First-principles data

Q: What does PBE+U give for AlCoHgO4 (Imma, No. 74)?
A: The cell volume V is 311.4 Å³ and the number of atoms in the cell is 28.

Q: What does PET-OMAD-S (machine-learned potential) give for Mg2SrN2 (P-3m1, No. 164)?
A: The cell volume V is 71.23 Å³ and the number of formula units Z is 1.

Q: What does PBE give for NiY3 (Pnma, No. 62)?
A: The cell volume V is 422.7 Å³ and the number of formula units Z is 4.

Q: What does r²SCAN+rVV10 give for Ba(O2)2 (C2/c)?
A: The cell volume V (20 atoms) is 281.6 Å³.

Q: What does r²SCAN give for Sn2Pt2U (P4/nmm, No. 129)?
A: The cell volume V is 222.6 Å³ and the number of formula units Z is 2.

Q: What does r²SCAN+rVV10 give for YRb3F6 (Fm-3m, No. 225)?
A: The cell volume V (40 atoms) is 857.2 Å³.

Task: estimate the r²SCAN result for Ir5Co2Fe14Ta19Zr2Sr8Ge5Sb16S8 (Imm2, No. 44).
Answer: cell volume V (Z = 2) 3076 Å³

Task: estimate the r²SCAN+rVV10 result for aluminum hydroxide (R-3c, No. 167).
Answer: cell volume V (hexagonal axes) 305.8 Å³ and number of formula units Z 6

Task: estimate the r²SCAN+rVV10 result for CaSr3O4 (Cmmm, No. 65).
Answer: cell volume V 258.6 Å³ and number of formula units Z 2

Task: estimate the HISS result for Al5As3Sb2 (R3m).
Answer: cell volume V (hexagonal axes, 30 atoms) 753.4 Å³

Q: What does r²SCAN+rVV10 give for ordered Cs0.75K0.25Au (Im-3m, No. 229)?
A: The cell volume V (16 atoms) is 562.6 Å³ and the volume per atom is 35.16 Å³.

Task: estimate the r²SCAN result for Hg2CdSTe2 (P3m1, No. 156).
Answer: cell volume V 191.9 Å³, number of atoms in the cell 6 and volume per atom 31.99 Å³